Formula	Symmetry	Case	Method	Mean isomer shift against InSb [mm/s]
YSb3Se6	#11	121Sb Mössbauer spectroscopy	r2SCAN+rVV10	-5.87